Computed values

Calculations on tetragonal lead titanate in P4mm, #99 (at 5 GPa) with DFT-LDA yield a harmonic mean of the directional hole effective masses of 0.402 m_0.
Calculations on rock-salt BaS in Fm-3m (+1.5% biaxial strain in the (111) plane) with RPBE yield a harmonic mean of the directional hole effective masses of 0.645 m_0.
Calculations on monoclinic YBAlN₃ in P2₁, #4 with DFT (PBE) yield a harmonic mean of the directional hole effective masses of 1.070 m_0.
With DFT (PBEsol), we obtain for KZnP in P-6m2 (on the lattice of KZnAs) a harmonic mean of the directional hole effective masses of 0.210 m_0.
With DFT (PBEsol), we obtain for tetragonal Sc₂AlN₃ in I4/mmm, #139 (+4.5% [001] uniaxial strain) (remark: doubtful: the gap is so narrow that the bands may be inverted) a harmonic mean of the directional hole effective masses of 0.321 m_0.
With DFT (PBEsol), we obtain for rhombohedral LiAlSn₂O₆ in R3, #146 (remark: doubtful) a harmonic mean of the directional hole effective masses of 1.838 m_0.
Calculations on PbTiBr6 in R3 with DFT-LDA yield a harmonic mean of the directional hole effective masses of 1.283 m_0.
With LDA+SOC, we obtain for antifluorite lithium selenide (+0.5% equibiaxial strain in (001)) a harmonic mean of the directional hole effective masses of 0.537 m_0.